DFT results

ZrTi2B6 (space group R-3m)
functional: PET-OMAD-S (machine-learned potential)
average linear CTE at 300 K: 3.970 ppm/K
macroscopic Grüneisen parameter at 300 K: 0.949
isobaric heat capacity at 300 K: 139.32 J/(mol K)
298.15 K entropy: 95.76 J/(mol K)